Simulation summary

Crystal & Space group & Functional & Result \\
\hline
trigonal NaCuNiF6 & No. 163 & r2SCAN+U & principal EFG component V_zz at the Na site -0.25 ×10²¹ V/m²; EFG asymmetry (Na) 0.00; modulus of the sodium nuclear quadrupole coupling e²Qq/h 0.636 MHz; highest Na NQR frequency 0.318 MHz; principal EFG component V_zz at the Cu site -0.164 ×10²¹ V/m²; EFG asymmetry (Cu) 0.00 \\
cubic Cu7Si & No. 225 & r²SCAN & principal EFG component V_zz at the Si site 0.00 ×10²¹ V/m² \\
monoclinic La4OsRhCl2 & No. 10 & r2SCAN+rVV10 & principal EFG component V_zz at the Rh site -8.87 ×10²¹ V/m²; EFG asymmetry (Rh) 0.12 \\
monoclinic LiAcTeO5 & No. 15 & r²SCAN & principal EFG component V_zz at the Li site 0.167 ×10²¹ V/m²; EFG asymmetry (Li) 0.37; modulus of the lithium nuclear quadrupole coupling e²Qq/h 0.161 MHz; highest Li NQR frequency 0.083 MHz; principal EFG component V_zz at the Ac site 50.3 ×10²¹ V/m²; EFG asymmetry (Ac) 0.53 \\